When W on AlP(001) is calculated with r2SCAN with HSE06 band edges (remark: this method failed a lab check: a barrier's change between two contacts on one III–V crystal; this method failed a lab check: a barrier's change between two nitrides or other such compounds on Si or Ge), the n-type Schottky barrier height is 0.58 eV and the p-type Schottky barrier height is 1.68 eV. When C20H26MnN4O12S2 in P-1, #2 is calculated with r2SCAN+rVV10, the single-crystal elastic constant C45 is 4.5 GPa, the single-crystal elastic constant C46 is -3.1 GPa and the single-crystal elastic constant C56 is 0.2 GPa. When Mn2CaSb2 in P-3m1, #164 is calculated with DFT (PBEsol) (remark: not the ground state), the net magnetic moment μ is 1.20 Bohr magnetons per atom. When MgBiBaF7 in P2_1/c, #14 is calculated with DFT (r2SCAN), the F_vib(50 K) is 43 meV per atom, the F_vib(100 K) is 40 meV per atom, the F_vib(200 K) is 24 meV per atom, the F_vib(298 K) is -1 meV per atom, the F_vib(600 K) is -119 meV per atom and the F_vib(1000 K) is -333 meV per atom.